DFT results

| crystal | space group | functional | formation energy [eV per atom] |
|---|---|---|---|
| F7 K1 Lu2 | Cmmm, #65 | r2SCAN | -4.13 |